First-principles data

At the HISS level, MnCN2 [P63/mmc] (remark: not the ground state) shows a volume of the unit cell of 93.70 Å³, a number of atoms in the cell of 8 and a volume per atom of 11.71 Å³.